Calculated properties

V2AlGaO6 (R3) by GGA-PBEsol => cell volume (hexagonal axes, 30 atoms) 285.4 Å³, volume per atom 9.512 Å³
hexagonal Al1 Sc2 (P6<sub>3</sub>/mmc) by r²SCAN => volume of the conventional unit cell (6 atoms) 127.7 Å³
monoclinic Ca3 Ga2 N4 (C2/c) by HSE06 => cell volume (36 atoms) 491.4 Å³
hexagonal Al1 Bi2 O6 Sc1 (P-6m2) by GGA-PBE => unit cell volume 142.5 Å³, number of formula units Z 1
B2 TiNi (Pm-3m) by r²SCAN => volume of the conventional unit cell 26.68 Å³, number of atoms in the cell 2
hexagonal B42 K1 Mg12 Sc12 (P6/mmm) by r²SCAN+rVV10 => cell volume 791.9 Å³, number of atoms in the cell 67
KMg4Te4I (P213) by r²SCAN+rVV10 => unit cell volume 1375 Å³, number of atoms in the cell 40
rhombohedral Bi3 In1 Se3 Te3 (R3m) by GFN1-xTB (tight binding) => unit-cell volume (hexagonal axes) 834.8 Å³, number of formula units Z 3